rev-vdW-DF2 gives the potassium copper chloride KCuCl2 (I-42d, no. 122) (remark: doubtful: it relaxed to a cell whose proportions differ from the given one's by over 8%) a unit cell volume (Z = 4) of 383.0 Å³.
r²SCAN+rVV10 predicts that the cesium palladium bromide Cs2PdBr5 (P4/mmm, no. 123) has a volume of the unit cell (16 atoms) of 583.2 Å³.
r²SCAN gives elpasolite Cs2KAlF6 (Fm-3m) a volume of the unit cell (Z = 4) of 695.7 Å³.
GGA-PBEsol gives Rh2PdZn3 intermetallic (P4/mmm, no. 123) a unit cell volume (Z = 1) of 79.79 Å³.
PET-OMat-S (machine-learned potential) gives Fe6CoNi3 intermetallic (Amm2, no. 38) a unit cell volume of 226.5 Å³ and a number of atoms in the cell of 20.
MS-PBEl predicts that the tantalum lead selenide TaPbSe2 (P-6m2, no. 187) has a unit-cell volume of 98.45 Å³, a number of formula units Z of 1 and a volume per atom of 24.61 Å³.
r²SCAN+D3 predicts that B33 ZrNi has a unit cell volume (8 atoms) of 130.2 Å³.
r²SCAN gives the sodium lithium actinium phosphide NaLi2AcP2 (P-3m1, no. 164) a volume of the conventional unit cell of 122.0 Å³ and a number of atoms in the cell of 6.
r²SCAN predicts that TaMn2Pt intermetallic (P4/mmm, no. 123) has a unit cell volume of 58.68 Å³, a number of formula units Z of 1 and a volume per atom of 14.67 Å³.
DFT-LDA gives fluorite-type CoSi2 (Fm-3m) a volume of the conventional unit cell of 147.7 Å³ and a number of atoms in the cell of 12.
SevenNet-l3i5 (machine-learned potential) gives Ba3SrTaNbO9 (P3m1, no. 156) a volume of the conventional unit cell (15 atoms) of 244.1 Å³.
r²SCAN predicts that PbHgS2 (I4/mcm) has a conventional cell volume (16 atoms) of 368.8 Å³.